{"compound": "Re2SiP2", "space_group": "Pbcn", "method": "DFT-r2SCAN", "unit cell volume (Z = 8) [Å³]": 564.8}
{"compound": "Cu3Au-type Ni3Mn", "method": "DFT-r2SCAN", "unit cell volume [Å³]": 44.68, "number of atoms in the cell": 4}
{"compound": "ZrRhCoAl", "space_group": "F-43m", "method": "rev-vdW-DF2", "remark": "not the ground state", "unit cell volume (Z = 4) [Å³]": 236.6}
{"compound": "ScY2", "space_group": "Cmcm", "method": "SG4", "unit cell volume (Z = 4) [Å³]": 347.5, "volume per atom [Å³]": 28.96}
{"compound": "Mg2Ba3", "space_group": "P-3m1", "method": "DFT-r2SCAN", "unit cell volume (Z = 1) [Å³]": 247.5}
{"compound": "Ba4Po3O10", "space_group": "I4/mmm", "method": "DFT-r2SCAN", "unit cell volume (Z = 2) [Å³]": 607.6}
{"compound": "Ti2InN", "space_group": "R-3m", "method": "DFT-r2SCAN", "unit cell volume (hexagonal axes, Z = 3) [Å³]": 173.2}
{"compound": "NiAs-type NiBi", "space_group": "P63/mmc", "method": "DFT-PBE", "unit cell volume (Z = 2) [Å³]": 79.42}
{"compound": "Ni2CoSi6", "space_group": "I4/mmm", "method": "PW91", "unit cell volume (Z = 2) [Å³]": 237.5}
{"compound": "Zn3Au2Sc2", "space_group": "C2/m", "method": "DFT-r2SCAN", "unit cell volume (14 atoms) [Å³]": 245.6}
{"compound": "Ag5Se", "space_group": "P-62m", "method": "DFT-r2SCAN", "unit cell volume (6 atoms) [Å³]": 108.5}
{"compound": "Mn4SeTe3", "space_group": "P4mm", "method": "DFT (LDA)", "unit cell volume [Å³]": 191.2, "number of formula units Z": 1}
{"compound": "CdS", "space_group": "P63mc", "method": "OFR2", "unit cell volume (Z = 8) [Å³]": 400.6}
{"compound": "BiLi3O4", "space_group": "I-43m", "method": "r2SCAN+SOC", "unit cell volume [Å³]": 653.2, "number of atoms in the cell": 64}
{"compound": "MnLa2Ge4", "space_group": "Amm2", "method": "DFT-r2SCAN", "unit cell volume (Z = 2) [Å³]": 321.0}
{"compound": "Zn2PdCl8", "space_group": "C2/m", "method": "r2SCAN+rVV10", "unit cell volume [Å³]": 527.8, "number of formula units Z": 2}
{"compound": "Ga7Y2", "space_group": "C2/m", "method": "DFT-r2SCAN", "unit cell volume (Z = 4) [Å³]": 732.6, "volume per atom [Å³]": 20.35}
{"compound": "Cs3Co2Fe3O10", "space_group": "P21212", "method": "r2SCAN+U", "unit cell volume (36 atoms) [Å³]": 749.5, "volume per atom [Å³]": 20.82}
{"compound": "C10H10I4N2Zn", "space_group": "P21/c", "method": "rVV10", "unit cell volume [Å³]": 1707, "number of atoms in the cell": 108}
{"compound": "Co6TiTa", "space_group": "P4/mmm", "method": "DFT (LDA)", "unit cell volume (Z = 1) [Å³]": 87.92}
{"compound": "SeCl4", "space_group": "C2/c", "method": "vdW-DF-cx", "unit cell volume [Å³]": 2217, "number of atoms in the cell": 80}
{"compound": "SnSc2MgO6", "space_group": "R3", "method": "SevenNet-0 (machine-learned potential)", "unit cell volume (hexagonal axes) [Å³]": 355.5, "number of formula units Z": 3}
{"compound": "sulvanite NbCu3Se4", "method": "vdW-DF-cx", "unit cell volume (Z = 1) [Å³]": 175.8, "volume per atom [Å³]": 21.97}
{"compound": "Rh2MgSrGe2", "space_group": "P-3m1", "method": "AM05", "unit cell volume (Z = 1) [Å³]": 114.0, "volume per atom [Å³]": 19.00}
{"compound": "Sn2TlCuP4", "space_group": "I-4", "method": "DFT-PBEsol", "unit cell volume [Å³]": 375.0, "number of atoms in the cell": 16}
{"compound": "MnSb2", "space_group": "I4/mcm", "method": "DFT (LDA)", "unit cell volume [Å³]": 239.0, "number of formula units Z": 4}
{"compound": "InLi2SrGe", "space_group": "I4mm", "method": "DFT-r2SCAN", "unit cell volume (10 atoms) [Å³]": 239.1, "volume per atom [Å³]": 23.91}
{"compound": "Sn4Ni3Co", "space_group": "R3", "method": "DFT-PBE", "unit cell volume (hexagonal axes) [Å³]": 391.6, "number of formula units Z": 3, "volume per atom [Å³]": 16.32}
{"compound": "Zn2Cd2S2SeTe", "space_group": "C2", "method": "DFT-r2SCAN", "unit cell volume [Å³]": 404.7, "number of formula units Z": 2}
{"compound": "HgAs2S4", "space_group": "P21/c", "method": "DFT-r2SCAN", "unit cell volume [Å³]": 362.5, "number of formula units Z": 2}
{"compound": "In2BaO4", "space_group": "Pnma", "method": "DFT-r2SCAN", "unit cell volume [Å³]": 397.6, "number of formula units Z": 4}
{"compound": "AlIr2Pt3", "space_group": "Cmmm", "method": "DFT-PBEsol", "unit cell volume [Å³]": 346.9, "number of formula units Z": 4}